| Compound | Space group | Theory | Result |
|---|---|---|---|
| tetragonal TaW$_{2}$Mo$_{2}$ | I4/mmm | r2SCAN | volume of the conventional unit cell 161.7 Å³; number of atoms in the cell 10 |
| trigonal Ni$_{5}$W$_{2}$O$_{12}$ | P-31m | r2SCAN+U | unit-cell volume (Z = 1) 199.1 Å³ |